1. triclinic Ag6 At1 In6 S5 Sb1 Te5 (P1, triclinic): HSEsol unit-cell volume (Z = 1) 698.9 Å³
2. cubic Ca1 Mg3 O4 (Pm-3m, cubic): r2SCAN+rVV10 cell volume (Z = 1) 84.64 Å³, volume per atom 10.58 Å³
3. orthorhombic Mo1 Nb1 (Cmmm, orthorhombic): PBEsol unit-cell volume (4 atoms) 65.46 Å³
4. rhombohedral Bi1 I6 In1 Na2 (R3, rhombohedral): PBEsol cell volume V (hexagonal axes) 1213 Å³, number of formula units Z 3, volume per atom 40.44 Å³